DFT results

r²SCAN+rVV10 predicts that ZrMoSe2Te2 [P2/m, monoclinic] has a cell volume V (6 atoms) of 154.3 Å³ and a volume per atom of 25.72 Å³.